First-principles data

* Cd5P2I4 (C222), bands: hse06, direction: fastest, kelvin: 300, field: 100, length: 50: ensemble Monte Carlo (on r2SCAN's valleys corrected by HSE06) mean velocity of electrons over their first 50 nm at 100 kV/cm 2.02 10⁷ cm/s, electron mobility along the field by Monte Carlo 330 cm²/(V s)
* ZrPd6Pt (P4/mmm): DFT-r2SCAN mean interband ε2 from 800 to 2500 nm 41